PBE run on In2GaAlSe6 [R3] finished: unit cell volume (hexagonal axes, 30 atoms) = 722.2 Å³
PBEsol run on NiAs-type TiAs finished: volume of the conventional unit cell = 68.54 Å³, number of formula units Z = 2, volume per atom = 17.13 Å³
PBEsol run on orthorhombic Sc5AlN6 [Cmmm] finished: volume of the conventional unit cell = 257.8 Å³, number of formula units Z = 2
PBEsol run on tetragonal LiHfCu2 [I-42m] finished: cell volume V (32 atoms) = 474.6 Å³
r²SCAN+U run on CaCr3(P2O7)2 [P21/c] finished: unit-cell volume (44 atoms) = 533.3 Å³
r²SCAN+rVV10 run on triclinic LiCa2Cl5 [P-1] finished: conventional cell volume (Z = 2) = 409.6 Å³, volume per atom = 25.60 Å³
SevenNet-0+D3(BJ) (machine-learned potential) run on ZrSnO4 [C2/c] finished: volume of the conventional unit cell = 282.0 Å³, number of formula units Z = 4, volume per atom = 11.75 Å³
PBE run on type-VIII clathrate Si finished: unit cell volume = 1031 Å³, number of atoms in the cell = 46
PBEsol run on hexagonal TiZrN2 [P-6m2] finished: unit-cell volume = 42.15 Å³, number of formula units Z = 1, volume per atom = 10.54 Å³
PBEsol run on trigonal Cs2PtC2 [P-3m1] finished: volume of the conventional unit cell (Z = 1) = 141.1 Å³, volume per atom = 28.22 Å³
r²SCAN+D3 run on 3R-CuFeO2 finished: cell volume (hexagonal axes, 12 atoms) = 134.5 Å³
PBE run on inverse spinel CuFe2O4 [Imma] finished: cell volume (Z = 4) = 298.8 Å³
r2SCAN run on triclinic Ag15InSn7TcSe8S16 [P1] finished: volume of the conventional unit cell = 1229 Å³, number of formula units Z = 1, volume per atom = 25.61 Å³
PET-OMat-S (machine-learned potential) run on tetragonal FeAs2 [I4/mcm] finished: cell volume = 179.6 Å³, number of atoms in the cell = 12
r2SCAN run on cubic Fe7Co [Im-3m] finished: conventional cell volume = 184.6 Å³, number of formula units Z = 2, volume per atom = 11.54 Å³
r²SCAN+D3(BJ)-ATM run on monoclinic C6H9N3S2 [P2_1] finished: unit cell volume = 469.0 Å³, number of formula units Z = 2
r²SCAN+rVV10 run on monoclinic Tl2HgS2 [C2/m] finished: unit cell volume = 279.8 Å³, number of atoms in the cell = 10
PBEsol run on tetragonal TaS [I4_1md] finished: volume of the unit cell = 120.3 Å³, number of formula units Z = 4, volume per atom = 15.04 Å³
PBEsol run on cubic Ru3Pt [Pm-3m] finished: unit cell volume = 54.84 Å³, number of atoms in the cell = 4, volume per atom = 13.71 Å³
OFR2 run on A15 Cr3Ru finished: unit-cell volume = 95.16 Å³, number of formula units Z = 2
PBEsol run on tetragonal Lu3ZnN [P4/mmm] finished: conventional cell volume (5 atoms) = 92.73 Å³
PBE run on Sr4AlNbO8 [C2/m] finished: unit cell volume = 391.2 Å³, number of formula units Z = 2
r2SCAN run on tetragonal CoPtCu [P4/nmm] finished: unit-cell volume (6 atoms) = 75.92 Å³
r2SCAN run on orthorhombic La5Mg3 [Cmmm] finished: unit cell volume (16 atoms) = 532.2 Å³